DFT results

DFT (r2SCAN) run on BaLa2F8 in C2/m finished: root-mean-square displacement of Ba along one axis at 0 K = 0.040 Å, root-mean-square displacement of La along one axis at 0 K = 0.035 Å, root-mean-square displacement of F along one axis at 0 K = 0.069 Å
DFT (r2SCAN) run on NiPtAu2 in R3m finished: maximum ρλ over the transport axes = 30.9 ×10⁻¹⁶ Ω m²
r2SCANh run on HgZn2Se3 in Fdd2 finished: theoretical bandgap energy = 1.41 eV
r2SCAN+rVV10 run on glassy zinc indium tin oxide (In/(Zn+In+Sn) = 0.4, Sn/(Zn+In+Sn) = 0.09) (remark: a learned potential made the glass) finished: mass density ρm = 6.331 g/cm3, modulus of elasticity = 100.582 GPa, average cation coordination number = 4.937, bond length (mean) = 2.079 Å, formation energy per atom = -1.676 eV atom⁻¹